First-principles data

[PBEsol] BiHF₂ in P4/mmm, no. 123: cell volume V (4 atoms) = 87.67 Å³
[r2SCAN+rVV10] LaCoGe in P4/nmm, no. 129: unit-cell volume = 123.4 Å³, number of atoms in the cell = 6
[revTPSS] B20 iron germanide: unit cell volume = 96.88 Å³, number of formula units Z = 4
[r2SCAN] Y₅NiPb₃ in P6₃/mcm, no. 193: volume of the conventional unit cell (18 atoms) = 486.4 Å³
[r2SCAN+SOC] TaMoN₂ in Pmm2, no. 25: conventional cell volume = 41.71 Å³, number of atoms in the cell = 4
[r2SCAN] MnNi₄Pt₅ in Pmmm, no. 47: cell volume = 134.4 Å³, number of atoms in the cell = 10
[HISS] strontium stannate in Cmcm, no. 63: unit cell volume = 259.0 Å³, number of atoms in the cell = 20, volume per atom = 12.95 Å³
[r2SCAN+rVV10] TiCoP in Pnma, no. 62: volume of the unit cell (12 atoms) = 143.0 Å³
[PBE] VCrPt₄ in C2/m, no. 12 (remark: not the ground state): conventional cell volume = 175.4 Å³, number of formula units Z = 2
[PBEsol] Co5GeSi4 in P4/m: unit-cell volume = 107.9 Å³, number of atoms in the cell = 10
[PBEsol] Hf₁₂IrPt₃ in Fm3̄, no. 202: unit cell volume = 1205 Å³, number of atoms in the cell = 64
[r2SCAN+U] manganese(II) oxide in Pm3̄n, no. 223: volume of the conventional unit cell (12 atoms) = 195.7 Å³